{"compound": "Pd5CuIn2", "space_group": "Pbam", "method": "r²SCAN", "colour CIELAB (L*)": 84, "colour CIELAB (a*)": 0.00, "colour CIELAB (b*)": 7, "colour CIELAB (C*)": 7}
{"compound": "TaMo3", "space_group": "Cmmm", "method": "r²SCAN", "colour CIELAB (L*)": 80, "colour CIELAB (a*)": 2, "colour CIELAB (b*)": -2, "colour CIELAB (C*)": 3}
{"compound": "D019 titanium trialuminide", "method": "r²SCAN", "colour CIELAB (L*)": 77, "colour CIELAB (a*)": 2, "colour CIELAB (b*)": -2, "colour CIELAB (C*)": 2}
{"compound": "Ti4TaNi5Sn5", "space_group": "R3m", "method": "r²SCAN", "colour CIELAB (L*)": 78, "colour CIELAB (a*)": -1, "colour CIELAB (b*)": 3, "colour CIELAB (C*)": 3}
{"compound": "CaMg6In6", "space_group": "Immm", "method": "r²SCAN", "colour CIELAB (L*)": 91, "colour CIELAB (a*)": -1, "colour CIELAB (b*)": -1, "colour CIELAB (C*)": 1}
{"compound": "Ba3Ag4Zn2", "space_group": "C2/m", "method": "r²SCAN", "colour CIELAB (L*)": 83, "colour CIELAB (a*)": 1, "colour CIELAB (b*)": 1, "colour CIELAB (C*)": 1}
{"compound": "W3Pt2N", "space_group": "P4132", "method": "r²SCAN", "colour CIELAB (L*)": 81, "colour CIELAB (a*)": 1, "colour CIELAB (b*)": 1, "colour CIELAB (C*)": 2}
{"compound": "Sr2NiAuSn4", "space_group": "Amm2", "method": "r²SCAN", "colour CIELAB (L*)": 73, "colour CIELAB (a*)": 2, "colour CIELAB (b*)": -2, "colour CIELAB (C*)": 3}